| Compound | Space group | Method | Result |
|---|---|---|---|
| Cd$_{2}$SiS$_{4}$ | I$\bar{4}$ | r2SCAN | unit cell volume (Z = 2) 325.5 Å³ |
| K$_{2}$CdCl$_{4}$ | C2/m | PBEsol | cell volume (14 atoms) 375.0 Å³ |